Calculated properties

r2SCAN gives SrTiH4 (R-3m) (at 8 GPa) a N(E) within ~0.2 eV of EF of 0.295 states/eV per atom. PBEsol gives Pt2Ni3Al5 (C2/m) (+3% biaxial strain in the (001) plane, other dimensions held) a N(E) within ~0.2 eV of EF of 0.406 states/eV per atom, a strain energy Es of 28.20 meV/atom and a ⟨σ∥⟩ (tension positive) of 10.86 GPa. LDA gives V5Co (Cmmm) a N(E) within ~0.2 eV of EF of 0.969 states/eV per atom. LDA gives the (1 1 0) surface of HfNbMn2 (Fm-3m) (8.7 Å film) a N(E) within ~0.2 eV of EF of 1.100 states/eV per atom, a spin polarization around the Fermi energy of -28.43 % and a maximum site-projected spin moment of 1.429 μB. r2SCAN+SOC gives the (11-20) surface of RuIrPd (P3m1) (5.4 Å film) a N(E) within ~0.2 eV of EF of 1.255 states/eV per atom. LDA+SOC predicts that Ti4BN3 (Pm-3m) (on the lattice of Zr4BN3) has a N(E) within ~0.2 eV of EF of 0.507 states/eV per atom. v2-sregTM gives AgNiS2 (P63/mmc) (remark: doubtful) a N(E) within ~0.2 eV of EF of 0.624 states/eV per atom. r2SCAN+SOC gives La4InTe3 (I4/mmm) a N(E) within ~0.2 eV of EF of 0.399 states/eV per atom. PBEsol predicts that Zr5Ni2Ag (P-4m2) has a N(E) within ~0.2 eV of EF of 0.888 states/eV per atom. LDA predicts that InBP2 (R3m) has a N(E) within ~0.2 eV of EF of 0.063 states/eV per atom. PBEsol predicts that NiS2 (Pnnm) has a N(E) within ~0.2 eV of EF of 0.743 states/eV per atom, a Hill shear modulus of 40.34 GPa, a Young's modulus (Voigt–Reuss–Hill average) of 109.3 GPa, an isotropic Poisson ratio (VRH) of 0.355, a longitudinal wave velocity of the polycrystalline aggregate of 6.162 km s⁻¹ and a S-wave velocity of the polycrystalline material of 2.924 km s⁻¹. r2SCAN predicts that the (001) surface of Ni5Cu4 (I4/mmm) (3.5 Å film) has a N(E) within ~0.2 eV of EF of 0.871 states/eV per atom, a spin polarization around the Fermi energy of -66.43 % and a maximum site-projected spin moment of 0.832 μB. rMS-RPBEl predicts that HfZrIn (P4/nmm) has a N(E) within ~0.2 eV of EF of 0.912 states/eV per atom. optB86b-vdW gives NbPdGe (P63/mmc) a N(E) within ~0.2 eV of EF of 0.637 states/eV per atom. HSE06 predicts that the (0 0 1) surface of LaPtAl (Pnma) (7.8 Å film) has a N(E) within ~0.2 eV of EF of 0.656 states/eV per atom. HSE12s predicts that Pt2CuB (P-3m1) (remark: doubtful: it relaxed to a cell whose proportions differ from the given one's by over 8%) has a N(E) within ~0.2 eV of EF of 0.160 states/eV per atom and an average electron speed at the Fermi level of 8.182 10⁵ m/s. MS1 predicts that Sc2NbZn (P4/mmm) has a N(E) within ~0.2 eV of EF of 0.836 states/eV per atom and an average electron speed at the Fermi level of 3.104 10⁵ m/s. HSE06 gives Ag7Ga (Fmmm) a N(E) within ~0.2 eV of EF of 0.215 states/eV per atom. rSCAN gives Mg5AgIn (P4/mmm) a N(E) within ~0.2 eV of EF of 0.300 states/eV per atom. HISS gives TiMoGe (Pmm2) a N(E) within ~0.2 eV of EF of 0.255 states/eV per atom. r2SCAN+rVV10 predicts that SnTe3 (P4/nmm) (started as P4/nmm) has a N(E) within ~0.2 eV of EF of 0.425 states/eV per atom. PBEsol gives ErPtBi (F-43m) (+2% biaxial strain in the (001) plane, other dimensions held) (remark: doubtful) a N(E) within ~0.2 eV of EF of 2.813 states/eV per atom and a strain energy Es of 12.28 meV/atom. r2SCAN predicts that Pb2CdNSb (P4/mmm) has a N(E) within ~0.2 eV of EF of 0.227 states/eV per atom. HISS gives the (100) surface of YGeS (I4/mmm) (3.7 Å film) a N(E) within ~0.2 eV of EF of 0.474 states/eV per atom.